* Ba2Sn [Pnma]: r2SCAN mean onsite force constant of the barium atoms 41 N/m, mean onsite force constant of the tin atoms 50 N/m